Calculated properties

| crystal | symmetry | functional | remark | bulk over shear modulus | longitudinal sound speed [km/s] | transverse sound speed [km/s] | mean sound speed [km/s] | Debye temperature [K] | minimum lattice thermal conductivity [W/(m K)] |
|---|---|---|---|---|---|---|---|---|---|
| Nd2Mo2O7 | I41/a | r2SCAN+U | - | 2.21 | 6.73 | 3.57 | 3.99 | 502 | 1.4 |
| Fe2CoSn3 | Cmmm | r2SCAN | metallic, and in good metals electrons carry most of the heat | 1.91 | 4.45 | 2.47 | 2.75 | 311 | 0.75 |
| InScGe | Cmcm, orthorhombic | r2SCAN | metallic, and in good metals electrons carry most of the heat | 2.20 | 4.44 | 2.36 | 2.64 | 286 | 0.67 |
| Al2CaTe4 | Cccm, orthorhombic | r2SCAN+rVV10 | - | 1.87 | 3.41 | 1.91 | 2.12 | 200 | 0.40 |